Calculated properties

1. ZrCu$_2$Ga (Fm$\bar{3}$m, #225): MS-PBEl volume of the unit cell (Z = 4) 236.4 Å³, volume per atom 14.78 Å³
2. La10MgCd (I4/mmm): LDA unit-cell volume 791.6 Å³, number of atoms in the cell 24
3. CsIO2F2 (Cmcm): r2SCAN+rVV10 unit cell volume (24 atoms) 564.5 Å³
4. SnO$_2$ (P4$_2$/nmc, #137): PBEsol cell volume (Z = 2) 68.39 Å³
5. TiNiAl6 (C2/m): MACE-MPA-0 (machine-learned potential) (remark: doubtful: it relaxed to a cell whose proportions differ from the given one's by over 8%) unit cell volume (Z = 2) 237.7 Å³, volume per atom 14.86 Å³
6. CePt$_2$B (P6$_2$22, #180): r2SCAN volume of the unit cell (Z = 3) 207.5 Å³, volume per atom 17.29 Å³
7. Mg3CdZn2O6 (P1): LDA unit cell volume 147.5 Å³, number of formula units Z 1, volume per atom 12.29 Å³
8. Li$_{25}$CaBi$_9$ (P6$_3$/mcm, #193): r2SCAN+rVV10 unit cell volume 1492 Å³, number of formula units Z 2